Task: estimate the r2SCAN result for Ba2Pd2Al3 in C2/m.
Answer: modulus of elasticity in shear 24.9 GPa, Young's modulus 65.2 GPa, Poisson's ratio σ 0.31, D_calc 5.52 g/cm³, bulk modulus 57.1 GPa and AU 2.0